DFT results

We ran TPSSh on ordered Sc0.5Al0.5YN2 in P2/m and found that its calculated band gap is 0.91 eV.
When CaAl5P3 in R3m is calculated with DFT-r2SCAN, the calculated band gap is 0.00 eV.
When Cu2RbS4Ta in C2/m is calculated with DFT-HSE06, the calculated band gap is 0.00 eV.
When C3TaTi3 in Cmcm ((010) in-plane biaxial strain of +1.6%, no out-of-plane cell relaxation) is calculated with DFT-HSE06, the calculated band gap is 0.00 eV.
When Cs3Al2H3F6 in P63/mmc is calculated with DFT-HSE06, the calculated band gap is 6.25 eV.
We ran DFT (LDA) on Sc2Se3 (scandium sesquiselenide) in P2_1/m and found that its calculated band gap is 0.89 eV. In experiments on Sc2Se3 (Fddd), the band gap is 2.13 eV.
We ran DFT-HSE06 on H4N7ORe3W in P3m1 and found that its calculated band gap is 0.32 eV.
When BPtV in Cmcm is calculated with HSEsol, the calculated band gap is 0.00 eV.